Compound & Symmetry & Case & Theory & Remark & Result \\
\hline
monoclinic Li2 Pa1 S4 Ti1 & P2/m & - & DFT-r2SCAN & - & convex hull distance ΔE$_{hull}$ 14 meV atom⁻¹; cohesive energy of the solid 4.94 eV per atom; DOS(E$_{F}$) 0.04 per eV per atom; unrenormalised electronic heat capacity coefficient 0.72 mJ/(mol K²); theoretical density 4.67 g/cm³; formation enthalpy with spin-orbit coupling -1.692 eV per atom \\
orthorhombic Bi1 La1 Si1 & Cmcm & - & r²SCAN+rVV10 & - & convex hull distance ΔE$_{hull}$ 132 meV atom⁻¹; cohesive energy of the solid 4.60 eV per atom; DOS(E$_{F}$) 0.37 per eV per atom; unrenormalised electronic heat capacity coefficient 2.61 mJ/(mol K²); theoretical density 7.49 g/cm³; formation enthalpy with spin-orbit coupling -0.746 eV per atom \\
tetragonal Ag1 Au2 O4 & I4$_{1}$/a & - & DFT-r2SCAN & - & vibrational entropy at 50 K 16.8 J/(mol K); vibrational entropy at 100 K 51.1 J/(mol K); vibrational entropy at 200 K 112.0 J/(mol K); vibrational entropy at 298 K 162.4 J/(mol K); vibrational entropy at 600 K 268.8 J/(mol K); vibrational entropy at 1000 K 354.2 J/(mol K) \\
tetragonal Pd1 Zn1 Zr6 & I4/mmm & - & DFT-r2SCAN & - & convex hull distance ΔE$_{hull}$ 31 meV atom⁻¹; cohesive energy of the solid 5.20 eV per atom; DOS(E$_{F}$) 0.59 per eV per atom; unrenormalised electronic heat capacity coefficient 11.20 mJ/(mol K²); theoretical density 7.14 g/cm³ \\
rhombohedral Co10 Fe1 Mn4 Si5 & R$\bar{3}$m & - & DFT-r2SCAN & - & convex hull distance ΔE$_{hull}$ 0.0 meV atom⁻¹; cohesive energy of the solid 4.89 eV per atom; DOS(E$_{F}$) 0.24 per eV per atom; unrenormalised electronic heat capacity coefficient 11.2 mJ/(mol K²); theoretical density 7.66 g/cm³ \\
tetragonal Ge4 Ir3 Pt1 Y2 & P$\bar{4}$m2 & - & DFT-r2SCAN & - & convex hull distance ΔE$_{hull}$ 34 meV atom⁻¹; cohesive energy of the solid 5.93 eV per atom; DOS(E$_{F}$) 0.34 per eV per atom; unrenormalised electronic heat capacity coefficient 8.0 mJ/(mol K²); theoretical density 11.55 g/cm³; formation enthalpy with spin-orbit coupling -0.831 eV per atom \\
hexagonal Al1 C2 Nb3 & P6$_{3}$/mmc & - & DFT-r2SCAN & - & vibrational entropy at 50 K 3.6 J/(mol K); vibrational entropy at 100 K 23.4 J/(mol K); vibrational entropy at 200 K 73.2 J/(mol K); vibrational entropy at 298 K 115.2 J/(mol K); vibrational entropy at 600 K 205.2 J/(mol K); vibrational entropy at 1000 K 278.4 J/(mol K) \\
NiGe2 & Cmce & - & DFT-r2SCAN & - & heat capacity C$_{v}$ at 50 K 20.7 J/(mol K); heat capacity C$_{v}$ at 100 K 48.9 J/(mol K); heat capacity C$_{v}$ at 200 K 66.6 J/(mol K); heat capacity C$_{v}$ at 298 K 70.8 J/(mol K); heat capacity C$_{v}$ at 600 K 73.8 J/(mol K); heat capacity C$_{v}$ at 1000 K 74.4 J/(mol K) \\
Ti4In2CO & P-3m1 & - & PBEsol+DMFT & - & electronic specific heat coefficient 15.552 mJ/(mol K²) \\
perovskite Ti$_{3}$AlC & - & - & PBEsol+DMFT & - & electronic specific heat coefficient 7.635 mJ/(mol K²) \\
YScNi2Zn & Imm2 & - & DFT-r2SCAN & - & convex hull distance ΔE$_{hull}$ 16 meV atom⁻¹; cohesive energy of the solid 4.23 eV per atom; DOS(E$_{F}$) 0.57 per eV per atom; unrenormalised electronic heat capacity coefficient 6.70 mJ/(mol K²); theoretical density 6.19 g/cm³ \\
D022 NbPd3 & I4/mmm & - & PBEsol+DMFT & - & electronic specific heat coefficient 5.456 mJ/(mol K²) \\
CrB-type VB & Cmcm & +2.4% biaxial strain in the (100) plane, other dimensions held & PBEsol+DMFT & - & electronic specific heat coefficient 1.908 mJ/(mol K²) \\
non-crystalline Zr$_{0.667}$Ni$_{0.333}$ & - & - & DFT-r2SCAN & a learned potential made the glass & vibrational entropy at 300 K 4.58 k_B per atom; zero-point vibrational energy 25.8 meV atom⁻¹ \\
tetragonal Ag1 Au1 Pd6 & P4/mmm & - & PBEsol+DMFT & - & electronic specific heat coefficient 23.544 mJ/(mol K²) \\
SnGeSi4 & Imm2 & - & DFT-r2SCAN & - & lowest zone-center optical phonon frequency (negative if imaginary) 82.47 cm⁻¹; isotropically averaged linear thermal expansion coefficient (TEC) at 300 K 3.539 ×10⁻⁶ K⁻¹; mode-averaged Grüneisen parameter at T = 300 K 0.549; molar heat capacity at constant pressure and 300 K 127.56 J/(mol K); entropy at 298.15 K 149.16 J/(mol K) \\